Computed values

H4MnO2Cl2 (C2/m), -1.5% uniaxial strain along [001] | DFT-r2SCAN (remark: not the ground state) | net spin moment 0.56 μB per atom
CdLi2I4 (I-4, #82) | r2SCAN+rVV10 | highest phonon frequency ω_max 322 cm^-1 | highest zone-center longitudinal optical phonon frequency 322 cm^-1 | average phonon frequency 133 cm^-1 | Debye temperature ΘD based on the mean phonon frequency ⟨ω⟩ 255 K | largest phonon DOS gap 106 cm^-1 | zero-point vibrational energy (ZPVE) 24.8 meV per atom
Rh3Ir2Pd (P4/mmm) | DFT-r2SCAN | electronic DOS at the Fermi energy 1.23 per eV per atom
RhNbTaTi (P4mm, #99) | DFT-r2SCAN | PDOS(EF) of titanium 3d orbitals per eV per atom of Ti 0.59 | PDOS(EF) of tantalum 5d orbitals per eV per atom of Ta 0.46 | PDOS(EF) of niobium 4d orbitals per eV per atom of Nb 0.62 | PDOS(EF) of rhodium 4d orbitals per eV per atom of Rh 0.43
AuRhSr2N (P4/mmm, #123) | DFT-PBEsol | ab-plane ρ × λ 29.77 10⁻¹⁶ Ω m² | bulk resistivity × MFP, c direction 7.589 10⁻¹⁶ Ω m² | isotropic Poisson ratio (VRH) 0.282 | polycrystalline longitudinal elastic wave velocity vl 4.102 km/s | polycrystalline shear wave velocity 2.259 km/s | Debye temperature (elastic) 270.6 K
IrSc2Y (Cmcm, #63) | DFT-r2SCAN | yttrium 4d occupation number per atom 2.1 | centroid of the occupied Y 4d PDOS (EF = 0) -1.70 eV | scandium 3d occupation number per atom 1.8 | centroid of the occupied Sc 3d PDOS (EF = 0) -1.79 eV | iridium 5d occupation number per atom 8.1 | centroid of the occupied Ir 5d PDOS (EF = 0) -3.03 eV
Sr6Bi3O2 (I4/mmm), (001) surface, ending in Sr over Bi | r2SCAN+rVV10 | out-of-plane displacement of outer strontium atoms (positive away from the slab centre) -0.06 Å
AlCu2 (Cmcm, #63) | DFT-r2SCAN | shear modulus 50.5 GPa | E-modulus 136 GPa | transverse contraction ratio 0.35 | density 6.93 g cm⁻³ | bulk modulus under hydrostatic loading 146 GPa | Ranganathan–Ostoja-Starzewski anisotropy index 3.2
spinel MnFe2O4 (Fd-3m) | BEEF-vdW | unit-cell parameter a 8.531 Å; vs experiment: a = 8.56 Å (H1_1 (spinel type), diffraction)
In2S2Te (I41md, #109) | DFT (LDA) | conduction-band effective mass 0.19 m_0
UFeKS3 (Cmcm, #63) | DFT-r2SCAN | Bader volume averaged over K sites 21.3 Å^3 | Bader volume averaged over Fe sites 12.9 Å^3 | Bader volume averaged over U sites 19.6 Å^3 | Bader volume averaged over S sites 30.3 Å^3
HfY2O5 (Cmcm, #63), conduction-band electrons | HSE06+SOC | thermoelectric power (TEP) at 300 K with doping of 1e+18 per cubic centimetre -407 uV/K | thermoelectric power (TEP) at 300 K with doping of 1e+19 per cubic centimetre -216 uV/K | thermoelectric power (TEP) at 300 K with doping of 1e+20 per cubic centimetre -70 uV/K
V3SiC (Cmcm, #63) | DFT-r2SCAN (remark: without LO-TO splitting) | highest Γ-point phonon frequency 726 cm^-1
Al3W2Ge (P1, #1) | DFT-r2SCAN | ΔEf -0.09 eV atom⁻¹
GaZn5 (P4/mmm, #123) | DFT-r2SCAN | PDOS(EF) of zinc 3d orbitals per eV per atom of Zn 0.007 | PDOS(EF) of gallium 4s orbitals per eV per atom of Ga 0.10 | PDOS(EF) of gallium 4p orbitals per eV per atom of Ga 0.24
Al5CuFeLa (Imm2, #44) | DFT-r2SCAN | bulk modulus 91 GPa
L12 Rh3Ta | DFT-r2SCAN | ΔEf -0.64 eV atom⁻¹
Ge2Si2C (Imm2, #44) | AM05 | theoretical band gap 0.00 eV
(10-11) huntite-type yttrium gallium borate surface, O-terminated, with O and B beneath, from the bulk band edges | DFT-r2SCAN | surface IP 7.64 eV
omega-phase niobium | DFT-PBEsol (remark: without LO-TO splitting) | highest Γ-point phonon frequency 199 cm^-1
ZrZnBi2O6 (R3, #146), p-type conduction | r2SCAN+SOC | thermoelectric power (TEP) at 300 K with doping of 1e+18 per cubic centimetre 769 uV/K | thermoelectric power (TEP) at 300 K with doping of 1e+19 per cubic centimetre 570 uV/K | thermoelectric power (TEP) at 300 K with doping of 1e+20 per cubic centimetre 373 uV/K | thermoelectric power (TEP) at 300 K with doping of 1e+21 per cubic centimetre 180 uV/K
Sc5Ag3 (P4/mmm) | DFT-r2SCAN | elastic modulus c11 114 GPa | elastic modulus c12 53.1 GPa | elastic modulus c13 61.3 GPa | elastic modulus c33 102 GPa | elastic modulus c44 47.4 GPa | elastic modulus c66 37.2 GPa
UCu2Tl2Se4 (C2/m, #12) | r2SCAN+rVV10 | valence band effective density of states Nv at 300 K 6.4e+19 cm⁻³ | valence-band separation Ev1 − Ev2 within the VBM spin channel 0.36 eV | absolute VBM↑–VBM↓ separation 0.43 eV
OsPS (P21/c, #14) | DFT-r2SCAN | elastic modulus c46 -29.1 GPa
ZnMg2Se2S (Cmc21, #36), Li substitutional on Zn (Li_Zn) | DD-RSH-CAM (remark: further charges may be stable) | (+1/0) thermodynamic transition level above the valence band edge 0.42 eV | (+1/0) thermodynamic transition level below the conduction band edge 3.97 eV | (0/-1) thermodynamic transition level above the valence band edge 0.86 eV | (0/-1) thermodynamic transition level below the conduction band edge 3.53 eV
(100) BeBa2P2 surface (Ibam, #72) | DFT-r2SCAN | E_surf 0.48 J/m2
Sc3Zr (P4/mmm) | PET-OMat-S (machine-learned potential) | c44 31.64 GPa | isotropic Poisson ratio (VRH) 0.325 | polycrystalline longitudinal elastic wave velocity vl 4.729 km/s | polycrystalline shear wave velocity 2.408 km/s | Debye temperature (elastic) 278.0 K
Ti2MoAlC2 (P63mc) | PET-OMat-S (machine-learned potential) (remark: without LO-TO splitting) | highest Γ-point phonon frequency 653 cm^-1
(001) bismuth niobate surface (P-1, #2) | DFT-r2SCAN | E_surf 0.60 J/m2
SnGa2MgN4 (Pmm2, #25) | PET-OMAD-S (machine-learned potential) | lowest ω_opt(Γ) (< 0 if imaginary) 127.6 cm^-1
CaBa3GeN4 (Pnna, #52) | DFT-r2SCAN | density 5.31 g cm⁻³ | E_hull (compound itself excluded from the hull) 28 meV per atom | E_coh per atom 4.22 eV atom⁻¹
C6H3O2NCl2 (P-1, #2) | r2SCAN+rVV10 shifted to the HSE06 gap | refractive index for 589 nm light polarised perpendicular to (010) 1.58 | n at 589 nm along the indicatrix axis 25° from the crystallographic c axis 1.97 | index of refraction at 589 nm along a principal axis tilted 45° from a 2.14